CaCdVO<sub>3</sub>Te (P4/nmm, No. 129); r2SCAN; cell volume V: 220.9 Å³; number of formula units Z: 2
CaLa2SnN (P4/mmm); r2SCAN; cell volume V: 128.4 Å³; number of formula units Z: 1